formula	symmetry	theory	remark	net spin moment [μB/atom]	experiment
InSbTe$_3$	P2$_1$/m	r²SCAN+rVV10	-	0.0	-
Mn$_2$Pt$_2$Ni$_3$	Cmmm	DFT-PBEsol	-	0.4	-
Cr23C6	Fm-3m	revPBE+D3	-	0.0	-
MnPt2Au6	C2/m	DFT-r2SCAN	-	0.0	-
AlTe	P-6m2	DFT-r2SCAN	-	0.0	-
Mn$_5$CoSn$_6$	Immm	HSE12s	-	1.9	-
cobalt	Pm-3n	DFT (LDA)	-	1.6	Co (P63/mmc): saturation moment per atom 1.7 μB (0 K)
ScV$_3$O$_9$	C2/c	DFT-r2SCAN	-	0.0	-
lithium metatitanate	Fddd	r²SCAN+U	-	0.0	-
AgCrZrS$_4$	Imma	DFT-r2SCAN	-	0.0	-
Hf$_3$SnN	Cmcm	DFT-r2SCAN	-	0.0	-
nickel gallate	P4$_1$22	DFT-r2SCAN	the magnetic order is undecided	0.3	-